Simulation summary

[r²SCAN] B6 Fe21 Zr2 in Fm-3m: net magnetization = 1.81 T, Fermi-level spin polarization = -48 %
[GGA-PBEsol] Hg1 Pb1 Se4 Sn2 in Pmmm: K0 = 58 GPa
[r²SCAN] Hf1 O7 Rb2 Si2 in P21/m: volume per atom = 14.6 Å³/atom
[r²SCAN] Ir3 Ni1 in P-6m2: 3d-projected electron count per Ni site in the occupied bands = 8.7, mean energy of the filled nickel 3d states measured from the Fermi level = -2.21 eV, 5d-projected electron count per Ir site in the occupied bands = 7.9, mean energy of the filled iridium 5d states measured from the Fermi level = -4.03 eV